Within r2SCAN+U, O₄TiV in Pmn2₁, orthorhombic is found to have an avg. spin mag. moment per V (own + induced) of 1 Bohr magnetons.

Cl₆FrIr in R3̄m, rhombohedral was studied in r2SCAN meta-GGA, where its avg. spin mag. moment per Ir (own + induced) equals 1.99 Bohr magnetons.

Ba₃O₉Ru₂Zr in P6₃/mmc, hexagonal was studied in r2SCAN meta-GGA, where its avg. spin mag. moment per Ru (own + induced) equals 1 Bohr magnetons.

CrInSe₃ in Pnma, orthorhombic was studied in r2SCAN+rVV10, where its avg. spin mag. moment per Cr (own + induced) equals 3 Bohr magnetons.

C₆Cs₂MnN₆Na in P2₁/c, monoclinic was studied in r2SCAN meta-GGA, where its avg. spin mag. moment per Mn (own + induced) equals 2 Bohr magnetons.

jarosite-type H₆NaO₁₄S₂V₃ was studied in r2SCAN+U, where its avg. spin mag. moment per V (own + induced) equals 2 Bohr magnetons.